crystal; symmetry; functional; result
tetragonal NaBSe2; I-42d, No. 122; vdW-DF-C09; "unit-cell volume 316.2 Å³; number of formula units Z 4"
tetragonal Y2HfInN; P4/mmm, No. 123; r²SCAN; "volume of the conventional unit cell 103.5 Å³; number of formula units Z 1"
tetragonal MoIr3Al2; P4/mmm, No. 123; PBEsol; "unit cell volume 82.47 Å³; number of atoms in the cell 6"
hexagonal BaTe (barium monotelluride); P63/mmc, No. 194; PET-OMat-S (machine-learned potential); "volume of the conventional unit cell (Z = 2) 177.1 Å³; volume per atom 44.28 Å³"